First-principles data

We ran r²SCAN on orthorhombic LiBa3RuNb4O15 [Pmc21] and found that its cell volume V (Z = 2) is 639.8 Å³ and its volume per atom is 13.33 Å³. We ran PET-OMat-S+D3(BJ) (machine-learned potential) on monoclinic MgZn2Si3N6 [Cm] and found that its conventional cell volume is 253.6 Å³ and its number of atoms in the cell is 24. We ran r2SCAN+D3(BJ) on monoclinic Zr3SnS8 [Cm] and found that its volume of the unit cell is 553.1 Å³ and its number of atoms in the cell is 24. We ran PW91 on Na3SbO4 [P-43n] and found that its unit cell volume is 254.7 Å³ and its number of formula units Z is 2. When Li2ZnW2O8 [P-1] is calculated with r2SCAN+U, the unit cell volume (Z = 1) is 136.0 Å³. When orthorhombic HoPt [Pnma] is calculated with r²SCAN, the conventional cell volume (Z = 4) is 171.5 Å³. We ran r2SCAN+D4 on CsCuI2 [P4/nmm] and found that its unit-cell volume is 303.0 Å³ and its number of formula units Z is 2. When monoclinic Zr4CO3 [P2/m] is calculated with GGA-PBEsol, the volume of the conventional unit cell (Z = 1) is 96.19 Å³ and the volume per atom is 12.02 Å³. When monoclinic SnGeS3Se [C2/m] is calculated with GGA-PBE, the cell volume V is 564.4 Å³ and the number of formula units Z is 4. When tetragonal Pt8Cu [I4/mmm] is calculated with r2SCAN+SOC, the conventional cell volume is 268.5 Å³ and the number of atoms in the cell is 18. We ran r2SCAN+D3(BJ) on cubic LiC [Fm-3m] and found that its unit cell volume is 75.30 Å³ and its number of formula units Z is 4. We ran r²SCAN on rhombohedral Cs5K2Pb8 [R-3m] and found that its unit cell volume (hexagonal axes) is 2126 Å³, its number of atoms in the cell is 45 and its volume per atom is 47.24 Å³.